DFT results

Formula  Space group  Case  Method  Remark  Result
WTiS2Se2  P-6m2  -  BEEF-vdW  -  average DOS within approximately ±0.2 eV of the Fermi level 0.156 states/eV per atom
LiYTe2  P4/mmm  -  GGA-PBEsol  -  average DOS within approximately ±0.2 eV of the Fermi level 0.233 states/eV per atom; ⟨vF⟩ 3.021 10⁵ m/s; Voigt–Reuss–Hill shear modulus 25.35 GPa; modulus of elasticity (Hill average) 64.82 GPa; elastic stiffness c11 72.54 GPa; elastic stiffness c12 41.13 GPa
BaMg2AgAu  I4mm  -  SOGGA  -  average DOS within approximately ±0.2 eV of the Fermi level 0.503 states/eV per atom
Ni3Co3WTa  Amm2, orthorhombic  -  optB88-vdW  -  average DOS within approximately ±0.2 eV of the Fermi level 0.536 states/eV per atom
Ga4Co3Fe  P4/mmm, tetragonal  -  r²SCAN  doubtful  average DOS within approximately ±0.2 eV of the Fermi level 0.430 states/eV per atom; spin polarization near EF -13.81 %; largest on-site spin moment 2.681 μ_B
ZrSc3Sb2  P-4m2, tetragonal  -  MS0  -  average DOS within approximately ±0.2 eV of the Fermi level 0.755 states/eV per atom
AlCu2Sr2  R-3m, rhombohedral  under biaxial strain of +2.4% in the (0001) plane, other dimensions fixed  r²SCAN  -  average DOS within approximately ±0.2 eV of the Fermi level 0.645 states/eV per atom; E_strained − E_unstrained 11.64 meV/atom; half-trace of the in-plane stress tensor (compression negative) 2.506 GPa
MoW2Ta  -  (010) film, slab thickness of about 11 Å, surface indexed in the ordered cell  HSE  -  average DOS within approximately ±0.2 eV of the Fermi level 0.481 states/eV per atom
Cu2W3Ta  Cmmm, orthorhombic  uniaxial [010] strain of +3%  HSE  -  average DOS within approximately ±0.2 eV of the Fermi level 0.589 states/eV per atom; E_strained − E_unstrained 11.74 meV/atom; axial stress under uniaxial loading (tensile positive) 8.493 GPa
AlB2  P6/mmm, hexagonal  -  TPSS  -  average DOS within approximately ±0.2 eV of the Fermi level 0.123 states/eV per atom
TaSe2  -  sheet, bilayer, parallel stacking, Se above subsurface Se  rVV10  -  average DOS within approximately ±0.2 eV of the Fermi level 0.598 states/eV per atom; adhesion energy between the two layers 0.469 J/m²
In5Te2SeS2  R-3m, rhombohedral  -  HSE03  doubtful  average DOS within approximately ±0.2 eV of the Fermi level 0.327 states/eV per atom
In4CaBi2  C2/m  -  LDA  -  average DOS within approximately ±0.2 eV of the Fermi level 0.529 states/eV per atom
Ir2CuNiAl4  C222  -  LDA  -  average DOS within approximately ±0.2 eV of the Fermi level 0.338 states/eV per atom
Li3PdIr2  Cmmm, orthorhombic  fixed Ir2PdZn3 cell  GGA-PBEsol  -  average DOS within approximately ±0.2 eV of the Fermi level 0.892 states/eV per atom
GaAgMgBa  R3m, rhombohedral  uniaxial [0001] strain of +2.4%  N12  -  average DOS within approximately ±0.2 eV of the Fermi level 0.721 states/eV per atom; ⟨vF⟩ 3.605 10⁵ m/s; axial stress under uniaxial loading (tensile positive) 0.951 GPa
MgCa4  I4/m, tetragonal  -  HSE  -  average DOS within approximately ±0.2 eV of the Fermi level 0.775 states/eV per atom; Voigt–Reuss–Hill shear modulus 8.28 GPa; modulus of elasticity (Hill average) 21.74 GPa; elastic stiffness c11 31.75 GPa; elastic stiffness c12 11.10 GPa; elastic stiffness c13 13.61 GPa
YLaAsSb (11-20)  R3m, rhombohedral  d_slab = 8.6 Å  AM05  -  average DOS within approximately ±0.2 eV of the Fermi level 0.204 states/eV per atom
FeMnTi2 (110)  P4/mmm, tetragonal  d_slab = 6.2 Å  GGA-PBEsol  -  average DOS within approximately ±0.2 eV of the Fermi level 1.095 states/eV per atom; spin polarization near EF -41.17 %; largest on-site spin moment 2.123 μ_B
Ni4Co (110)  I4/m, tetragonal  d_slab = 11.6 Å  r²SCAN  -  average DOS within approximately ±0.2 eV of the Fermi level 1.058 states/eV per atom; spin polarization near EF -71.21 %; largest on-site spin moment 2.052 μ_B
GaCoNiV  F-43m, cubic  -  r²SCAN  -  average DOS within approximately ±0.2 eV of the Fermi level 0.953 states/eV per atom; ⟨vF⟩ 1.603 10⁵ m/s; spin polarization near EF 66.39 %; largest on-site spin moment 1.366 μ_B
Rh4ZrHfMg2  P4/mmm, tetragonal  -  GGA-PBEsol  -  average DOS within approximately ±0.2 eV of the Fermi level 0.274 states/eV per atom; Voigt–Reuss–Hill shear modulus 70.18 GPa; modulus of elasticity (Hill average) 185.0 GPa; elastic stiffness c11 267.0 GPa; elastic stiffness c12 108.4 GPa; elastic stiffness c13 131.2 GPa
CuSc2S  -  (110) film, about 10 Å thick, orientation given in the ordered crystal's axes, with yttrium in place of the outermost scandium  HSE  -  average DOS within approximately ±0.2 eV of the Fermi level 0.541 states/eV per atom
CuNiMg2  Fm-3m, cubic  -  optPBE-vdW  -  average DOS within approximately ±0.2 eV of the Fermi level 0.429 states/eV per atom; ⟨vF⟩ 7.840 10⁵ m/s